Simulation summary

Compound & Symmetry & System & Theory & Remark & Result \\
\hline
Zn$_{4}$CdTe$_{4}$Se & Imm2 & Mg$_\text{i}$ defect & r²SCAN+rVV10 & with one Zn atom pushed out of its site, with the framework broken & Mg binding energy (one added atom) -1.24 eV \\
MgF$_{2}$ (110)/TcP$_{3}$ (100) junction & - & - & r²SCAN+rVV10 with HSE06 band edges & - & valence-band offset (MgF$_{2}$ minus TcP$_{3}$) -5.92 eV; conduction-band offset (MgF$_{2}$ minus TcP$_{3}$) 2.76 eV \\
RbLuO2 & R-3m & - & r²SCAN shifted to the HSE06 gap & - & refractive index extrapolated to infinite wavelength 1.86; electronic dielectric constant 3.45; index of refraction n for 589 nm light 1.89; optical anisotropy Δn in the long-wavelength limit 0.055; double refraction for 589 nm light 0.059; Abbe value 43 \\
Hg$_{2}$PoSe & P2/m & - & HSE06 with spin-orbit coupling & - & SOC-included electronic gap at the HSE06 level 0.24 eV; signed inversion gap at the HSE06 level (positive if normal, negative if inverted) 0.44 eV; HSE06 topological band gap 0.00 eV \\
AgTiZr$_{2}$ & P4/mmm & - & DFT-HSE06 & - & electronic density of states near the Fermi level (within about 0.2 eV) 0.588 states/eV per atom; avg. Fermi velocity v$_{F}$ 2.922 10⁵ m/s; Hill-averaged shear modulus G$_{H}$ 55.50 GPa; VRH-averaged elastic modulus E 141.6 GPa; elastic stiffness coefficient c$_{11}$ 182.6 GPa; elastic stiffness coefficient c$_{12}$ 47.08 GPa \\
TbKGeS$_{4}$ & P2$_{1}$ & - & r²SCAN and r²SCAN+rVV10 & - & static dielectric constant 9 \\
SiC & P63mc & interstitial Li, in the growth that favours it most & r²SCAN with HSE06 band edges & - & formation energy at the VBM for charge state +1 -0.13 eV; formation energy at the VBM for charge state 0 2.67 eV \\
Al$_{4}$W$_{2}$Nb$_{5}$Ti & I4mm & shear strain of +2.4% between the [110] and [001] directions & DFT-r2SCAN & - & wavenumber of the lowest-lying optical phonon at the Brillouin zone centre (negative if imaginary) 44.58 cm^-1 \\
SnScRbI$_{6}$ & P312 & - & r²SCAN+rVV10 & - & enthalpy of formation -1.2 eV/atom \\
MgNa$_{4}$TeO$_{6}$ & C2 & N$_\text{O}$ defect, multiplicity 4, Wyckoff letter c, fractional position 0.2, 0.65, 0.71 & DFT-HSE06 & - & trap level E$_{t}$ − E$_{v}$ (+/0) 1.28 eV; trap depth E$_{c}$ − E$_{t}$ (+/0) 3.33 eV; trap level E$_{t}$ − E$_{v}$ (0/-) 2.98 eV; trap depth E$_{c}$ − E$_{t}$ (0/-) 1.62 eV \\
GaAl4Sb5 & Imm2 & - & r²SCAN+rVV10 & - & mean Bader charge on gallium atoms 0.40 e; mean Bader charge on aluminum atoms 1.81 e; mean Bader charge on antimony atoms -1.53 e \\
GaCu$_{2}$Li$_{4}$Ge & P$\bar{4}$m2 & - & DFT-r2SCAN & - & occupation n_4s per Ge atom 1.6; normalized first moment of the occupied Ge 4s projected density of states about E$_{F}$ -8.61 eV; occupation n_4p per Ge atom 3.8; normalized first moment of the occupied Ge 4p projected density of states about E$_{F}$ -2.59 eV \\